Computed values

Calculations on intermetallic Ti6MoAl5 (Cmmm) with DFT (r2SCAN) yield a V_zz(Mo) of 0.87 ×10²¹ V/m², a η of the EFG at Mo of 0.73, a Mo quadrupolar coupling constant C_Q (absolute value) of 0.464 MHz and a highest nuclear quadrupole resonance frequency of molybdenum of 0.128 MHz. Calculations on intermetallic Sc4TaRu5 (P4/mmm) with DFT (r2SCAN) yield a V_zz(Ta) of 0.69 ×10²¹ V/m², a η of the EFG at Ta of 0.00, a Ta quadrupolar coupling constant C_Q (absolute value) of 53.2 MHz and a highest nuclear quadrupole resonance frequency of tantalum of 11.4 MHz. With DFT (r2SCAN), we obtain for BaCdPF (P4/nmm) a V_zz(P) of 0.33 ×10²¹ V/m², a η of the EFG at P of 0.00, a V_zz(F) of 0.35 ×10²¹ V/m² and a η of the EFG at F of 0.00. With DFT (r2SCAN), we obtain for NbPrNaKO5 (P4/nmm) a V_zz(K) of 1.73 ×10²¹ V/m², a η of the EFG at K of 0.00, a K quadrupolar coupling constant C_Q (absolute value) of 2.52 MHz, a highest nuclear quadrupole resonance frequency of potassium of 1.26 MHz, a V_zz(Na) of 0.68 ×10²¹ V/m² and a η of the EFG at Na of 0.00.